Calculated properties

We ran r²SCAN+rVV10 on 32.9BaO-13.3Bi2O3-53.8SiO2 glass (mol%) (remark: a learned potential made the glass) and found that its density d is 5.10 g/cc.

We ran r2SCAN on Cu3Fe3Ga2Se8 (P-4, tetragonal) and found that its ρ_calc is 5.37 g/cc, its energy relative to competing phases is 48 meV/atom, its E_coh is 3.67 eV atom⁻¹ and its density of states at the Fermi energy is 0.44 per eV per atom.

We ran r²SCAN+D3(BJ) on HfSbTe4 (P2/m) and found that its ρ_calc is 6.981 g/cc and its mean nearest-neighbour distance is 2.898 angstrom.

We ran r²SCAN+rVV10 on AuCs3Pb2Sn2 (Pmmn, orthorhombic) and found that its ρ_calc is 6.05 g/cc, its energy relative to competing phases is 5 meV/atom and its E_coh is 2.80 eV atom⁻¹.